Simulation summary

formula	symmetry	system	functional	remark	surface electron affinity [eV]
monoclinic Hf₄ZrSe₁₀	C2/m	atomically thin sheet, 1 layer	LDA	-	5.29
SiTe	C2	sheet, 1 layer	HSEsol	doubtful: this k-mesh is coarse for a metal	3.55
monoclinic strontium chromate	-	(001) slab, O termination above 2 O, from the bulk band edges	HSE06	-	4.29
monoclinic La₄N₂Se₃	C2/c	(101) slab, N termination above LaSe, from the bulk band edges	r²SCAN+rVV10	-	2.53
tetragonal Cu₂BeSiS₄	I4̄2m	(101) slab, a half-occupied layer of Be termination above S, from the bulk band edges	r²SCAN	-	3.84
1T-hafnium diselenide	-	(0001) slab, Se termination above Hf, from the bulk band edges	r²SCAN+rVV10	-	5.08
NaCrSi₂O₆ pyroxene	-	(111̄) slab, NaO termination above SiO, from the bulk band edges	HSE06	-	2.87
tetragonal NiScON	P4/mmm	(001) slab, NiO termination above ScN, from the bulk band edges	HSE06	-	2.37
Rb2S3	Cmc21	(010) surface, ending in Rb over Rb and 2 S, from the bulk band edges	HSE06	-	1.10
orthorhombic Ba₂Nd₂Co₄O₁₁	Pmmm	(011) slab, a half-occupied layer of O termination above O, from the bulk band edges	r²SCAN	4f levels left out	4.68
orthorhombic ScNbCo₂Bi₂	Pmn2₁	(001) slab, a half-occupied layer of Co termination above Co and NbBi, from the bulk band edges	HSE06	-	2.87
orthorhombic MgNb₂O₄	Pbcm	(010) slab, a half-occupied layer of Mg termination above 2 O, from the bulk band edges	HSE06	-	0.86
rhombohedral K₂LiAlH₆	R3̄m	(0001) slab, a half-occupied layer of Li termination above KH₃, from the bulk band edges	r²SCAN	-	-0.43
tetragonal Cu₂GaAlSe₄	I4̄	(110) slab, CuGaSe₂ termination above CuAlSe₂, from the bulk band edges	r²SCAN	-	4.17
Ca2Bi	I4/mmm	(110) surface, ending in half a plane of Ca over CaBi, from the bulk band edges	HSE06	-	2.03
Cu5O2(PO4)2	P-1	(001) surface, ending in 2 O over Cu, from the bulk band edges	r²SCAN	-	5.72